## amorphous P0.6Hf0.4O2.3 on 4H-SiC
r2SCAN with hybrid band edges results
remark: a learned potential made the glass
valence-edge offset (barrier for holes): 2.446 eV

## Ru on amorphous SiO2
r2SCAN with HSE06 band edges results
remark: a learned potential made the glass; doubtful
Schottky barrier to the valence band: 4.824 eV

## crystalline Mo₃Cd–amorphous Al₂O₃ interface, with 4.5 interfacial O atoms per nm²
r2SCAN with HSE06 band edges results
remark: a learned potential made the glass; doubtful
Schottky barrier to the valence band: 3.672 eV

## IrSr on amorphous HfO2
r2SCAN with HSE06 band edges results
remark: a learned potential made the glass; doubtful
Schottky barrier to the valence band: 4.56 eV

## 4H-SiC–amorphous Nb₀.₉Ga₀.₁O₂.₄ interface
r2SCAN with hybrid band edges results
remark: a learned potential made the glass
valence-edge offset (barrier for holes): 2.453 eV

## crystalline PtRu–amorphous Al₂O₃ interface, with 2 interfacial O atoms per nm²
r2SCAN with HSE06 band edges results
remark: a learned potential made the glass; doubtful
Schottky barrier to the valence band: 3.186 eV

## GaN–amorphous Al₀.₆Zr₀.₄O₁.₇ interface
r2SCAN with hybrid band edges results
remark: a learned potential made the glass
valence-edge offset (barrier for holes): 1.236 eV

## amorphous Al1O1.29N0.14 on GaN
r2SCAN with hybrid band edges results
remark: a learned potential made the glass
valence-edge offset (barrier for holes): 1.025 eV